Simulation summary

Task: estimate the r²SCAN result for PuPd5 (space group Cmmm).
Answer: cell volume (12 atoms) 199.6 Å³

Task: estimate the r²SCAN result for ScPtP (space group F-43m).
Answer: unit cell volume (Z = 4) 217.2 Å³